formula; symmetry; case; method; remark; result
monoclinic TiGe2O6; C2/c; Ti-on-Ge antisite defect (Ti_Ge), growth conditions giving the lowest defect formation energy; r2SCAN with HSE06 band edges; -; "formation energy (charge +3, Fermi level at VBM) -1.90 eV; formation energy (charge 0, Fermi level at VBM) 0.17 eV"
orthorhombic CsTbZnSe3; Cmcm; Tb-on-Cs antisite defect (Tb_Cs), growth conditions giving the lowest defect formation energy; r2SCAN+rVV10 with HSE06 band edges; further charges may be stable; "formation energy (charge +2, Fermi level at VBM) -0.70 eV; formation energy (charge +1, Fermi level at VBM) 1.38 eV; formation energy (charge 0, Fermi level at VBM) 3.32 eV; formation energy (charge -1, Fermi level at VBM) 5.75 eV; formation energy (charge -2, Fermi level at VBM) 9.13 eV; formation energy (charge -3, Fermi level at VBM) 12.12 eV"
orthorhombic dibarium silicate; Pnma; Si vacancy (V_Si), growth conditions giving the lowest defect formation energy; r2SCAN with HSE06 band edges; further charges may be stable; "formation energy (charge -3, Fermi level at VBM) 11.63 eV; formation energy (charge -4, Fermi level at VBM) 14.82 eV"
Ti3O3N2; Cmcm; N on O's site, site 4c at 0 0.75 0.25, in equilibrium with the phases into which the crystal would decompose; r2SCAN with HSE06 band edges; -; "formation energy (charge +2, Fermi level at VBM) 1.51 eV; formation energy (charge -1, Fermi level at VBM) 1.95 eV"
LiCaYBr6; P-31c; Ca on Li's site, in the growth that favours it most; r2SCAN+rVV10 with HSE06 band edges; further charges may be stable; "formation energy (charge +1, Fermi level at VBM) -3.52 eV; formation energy (charge 0, Fermi level at VBM) 0.65 eV; formation energy (charge -1, Fermi level at VBM) 6.13 eV"
hexagonal CaIn2P2; P6_3/mmc; interstitial H (H_i), growth conditions giving the lowest defect formation energy; r2SCAN with HSE06 band edges; further charges may be stable; "formation energy (charge +1, Fermi level at VBM) 1.41 eV; formation energy (charge -1, Fermi level at VBM) 2.33 eV"
diamond (carbon); -; interstitial Mg (Mg_i), growth conditions giving the lowest defect formation energy; r2SCAN with HSE06 band edges; further charges may be stable; "formation energy (charge +2, Fermi level at VBM) 12.74 eV; formation energy (charge +1, Fermi level at VBM) 15.01 eV; formation energy (charge 0, Fermi level at VBM) 18.11 eV"
monoclinic C6H3Cl2OTl; P2_1/c; O vacancy (V_O), equilibrated with the crystal's decomposition phases; r2SCAN+rVV10 with HSE06 band edges; -; "formation energy (charge +2, Fermi level at VBM) 1.92 eV; formation energy (charge +1, Fermi level at VBM) 1.07 eV; formation energy (charge 0, Fermi level at VBM) 1.24 eV; formation energy (charge -1, Fermi level at VBM) 4.55 eV; formation energy (charge -2, Fermi level at VBM) 8.56 eV"
monoclinic trilithium niobate (Li3NbO4); P2/c; N substituting for O (N_O), at (0.27, 0.39, 0.5), Wyckoff 4g, synthesis conditions most conducive to this defect; r2SCAN with HSE06 band edges; further charges may be stable; "formation energy (charge 0, Fermi level at VBM) 2.58 eV; formation energy (charge -1, Fermi level at VBM) 4.45 eV"
orthorhombic SrCaSn; Pnma; Sn vacancy (V_Sn), growth conditions giving the lowest defect formation energy; r2SCAN with HSE06 band edges; further charges may be stable; "formation energy (charge +3, Fermi level at VBM) 0.35 eV; formation energy (charge +2, Fermi level at VBM) 0.01 eV; formation energy (charge +1, Fermi level at VBM) 0.40 eV"
Sr2ZnWO6; P21/c; N on O's site, site 4e at 0.27 0.72 0.03, in the growth that favours it most; r2SCAN with HSE06 band edges; The perfect crystal gains by a distortion that a defect or a carrier set off in another calculation, so it is probably unstable at 0 K, and these numbers are for the undistorted form; "formation energy (charge +3, Fermi level at VBM) -1.78 eV; formation energy (charge +2, Fermi level at VBM) -0.71 eV; formation energy (charge 0, Fermi level at VBM) 2.74 eV; formation energy (charge -1, Fermi level at VBM) 4.34 eV"
cubic ordered BaZr0.5Ti0.5O3; Fm-3m; F substituting for O (F_O), growth conditions giving the lowest defect formation energy; r2SCAN with HSE06 band edges; further charges may be stable; formation energy (charge +1, Fermi level at VBM) -3.32 eV
Si2ON2; Cmc21; V on Si's site, in the growth that favours it most; r2SCAN with HSE06 band edges; -; "formation energy (charge +1, Fermi level at VBM) -0.10 eV; formation energy (charge 0, Fermi level at VBM) 1.97 eV; formation energy (charge -1, Fermi level at VBM) 5.60 eV; formation energy (charge -2, Fermi level at VBM) 12.03 eV; formation energy (charge -3, Fermi level at VBM) 19.11 eV"
CuAu-ordered GaAs0.5P0.5; -; P-on-As antisite defect (P_As), growth conditions giving the lowest defect formation energy; r2SCAN with HSE06 band edges; -; formation energy (charge 0, Fermi level at VBM) -0.05 eV
AgZnAsO4; I-4; Mo on As's site, in equilibrium with the phases into which the crystal would decompose; r2SCAN with HSE06 band edges; further charges may be stable; "formation energy (charge +1, Fermi level at VBM) -0.99 eV; formation energy (charge 0, Fermi level at VBM) 1.73 eV"
diopside (calcium magnesium disilicate); C2/c; N substituting for O (N_O), 8f site at (0.15, 0.02, 0.0), most favorable growth conditions for the defect; r2SCAN with HSE06 band edges; -; "formation energy (charge +2, Fermi level at VBM) 0.38 eV; formation energy (charge +1, Fermi level at VBM) 1.17 eV; formation energy (charge 0, Fermi level at VBM) 2.23 eV; formation energy (charge -1, Fermi level at VBM) 4.45 eV"
orthorhombic ordered AgSn0.5Ge0.5S2; Pmn2_1; Sn-on-Ag antisite defect (Sn_Ag), growth conditions giving the lowest defect formation energy; r2SCAN with HSE06 band edges; further charges may be stable; "formation energy (charge +3, Fermi level at VBM) 0.10 eV; formation energy (charge +2, Fermi level at VBM) -0.05 eV; formation energy (charge +1, Fermi level at VBM) -0.07 eV"
monoclinic ordered ZnSiSb0.5As1.5; C2; C substituting for As (C_As), 2b (0 0.76 0.5), allowed μi giving the lowest defect E_form; r2SCAN with HSE06 band edges; -; "formation energy (charge 0, Fermi level at VBM) 2.35 eV; formation energy (charge -1, Fermi level at VBM) 2.38 eV"
cubic SnTe3O8; Ia-3; O vacancy (V_O), Wyckoff position 16c at (0.17, 0.17, 0.17), growth conditions giving the defect its lowest formation energy; r2SCAN with HSE06 band edges; further charges may be stable; "formation energy (charge +2, Fermi level at VBM) -3.85 eV; formation energy (charge +1, Fermi level at VBM) -0.77 eV; formation energy (charge 0, Fermi level at VBM) 1.61 eV"
orthorhombic barium digermanate (BaGe2O5); Cmce; Co substituting for Ge (Co_Ge), 8f site at (0, 0.17, 0.82), most favorable growth conditions for the defect; r2SCAN with HSE06 band edges; -; "formation energy (charge +1, Fermi level at VBM) -0.25 eV; formation energy (charge 0, Fermi level at VBM) 0.87 eV; formation energy (charge -1, Fermi level at VBM) 2.91 eV; formation energy (charge -2, Fermi level at VBM) 6.72 eV"
Rb2NaHoF6; I4/m; Ba on Rb's site, in the growth that favours it most; r2SCAN with HSE06 band edges; further charges may be stable; "formation energy (charge +1, Fermi level at VBM) -6.81 eV; formation energy (charge 0, Fermi level at VBM) 1.08 eV"
GeSi2As3; C2/m; As vacancy, site 4i at 0.34 0 0.95, in the growth that favours it most; r2SCAN+rVV10 with HSE06 band edges; further charges may be stable; "formation energy (charge 0, Fermi level at VBM) 2.35 eV; formation energy (charge -1, Fermi level at VBM) 2.50 eV; formation energy (charge -2, Fermi level at VBM) 3.71 eV; formation energy (charge -3, Fermi level at VBM) 5.15 eV"
monoclinic BiGaTe; Cm; Br substituting for Te (Br_Te), lattice site 2a (0.25 0 0.68), growth environment most favourable for its incorporation; r2SCAN+rVV10 with HSE06 band edges; further charges may be stable; "formation energy (charge +1, Fermi level at VBM) -0.06 eV; formation energy (charge 0, Fermi level at VBM) 1.25 eV"
In2(CN2)3; R-3c; Si on N's site, in equilibrium with the phases into which the crystal would decompose; r2SCAN with HSE06 band edges; further charges may be stable; "formation energy (charge +3, Fermi level at VBM) 0.72 eV; formation energy (charge +2, Fermi level at VBM) 3.48 eV; formation energy (charge +1, Fermi level at VBM) 4.76 eV; formation energy (charge 0, Fermi level at VBM) 6.97 eV; formation energy (charge -1, Fermi level at VBM) 9.02 eV"
monoclinic Na3DyCl6; P2_1/c; O substituting for Cl (O_Cl), site 4e, (x, y, z) = (0.25, 0.69, 0.42), μ limit with the lowest defect E_form; r2SCAN+rVV10 with HSE06 band edges; -; "formation energy (charge +2, Fermi level at VBM) 1.11 eV; formation energy (charge +1, Fermi level at VBM) 1.62 eV; formation energy (charge 0, Fermi level at VBM) 3.12 eV; formation energy (charge -1, Fermi level at VBM) 5.02 eV"
monoclinic ZnRhF5; C2/c; Dy substituting for Zn (Dy_Zn), growth conditions giving the lowest defect formation energy; r2SCAN with HSE06 band edges; further charges may be stable; "formation energy (charge +1, Fermi level at VBM) -1.14 eV; formation energy (charge 0, Fermi level at VBM) 0.91 eV"
monoclinic AgInTeS; Cc; N substituting for S (N_S), growth conditions giving the lowest defect formation energy; r2SCAN+rVV10 with HSE06 band edges; -; "formation energy (charge 0, Fermi level at VBM) 3.56 eV; formation energy (charge -1, Fermi level at VBM) 3.60 eV"
monoclinic lithium azide (LiN3); C2/m; O substituting for N (O_N), Wyckoff position 4i (0.38, 0, 0.26), chemical potentials set by the decomposition products; r2SCAN with HSE06 band edges; -; "formation energy (charge +1, Fermi level at VBM) 1.89 eV; formation energy (charge 0, Fermi level at VBM) 3.67 eV; formation energy (charge -1, Fermi level at VBM) 5.97 eV; formation energy (charge -2, Fermi level at VBM) 10.60 eV; formation energy (charge -3, Fermi level at VBM) 15.99 eV"
trigonal SrCa2O3; P-3m1; Sr-on-Ca antisite defect (Sr_Ca), growth conditions giving the lowest defect formation energy; r2SCAN with HSE06 band edges; -; formation energy (charge 0, Fermi level at VBM) 0.14 eV
monoclinic AgZnInTe3; Cm; Sr substituting for Ag (Sr_Ag), growth conditions giving the lowest defect formation energy; r2SCAN+rVV10 with HSE06 band edges; -; "formation energy (charge +1, Fermi level at VBM) 1.23 eV; formation energy (charge 0, Fermi level at VBM) 2.24 eV; formation energy (charge -1, Fermi level at VBM) 3.74 eV"
trigonal Na14Cd2O9; P-3; Na vacancy (V_Na), Wyckoff position 2c at (0, 0, 0.25), growth conditions giving the defect its lowest formation energy; r2SCAN with HSE06 band edges; further charges may be stable; "formation energy (charge 0, Fermi level at VBM) 0.84 eV; formation energy (charge -1, Fermi level at VBM) 2.22 eV"
cubic zirconium oxide sulfide; -; F substituting for O (F_O), growth conditions giving the lowest defect formation energy; r2SCAN with HSE06 band edges; further charges may be stable; "formation energy (charge +1, Fermi level at VBM) -2.00 eV; formation energy (charge 0, Fermi level at VBM) 1.27 eV"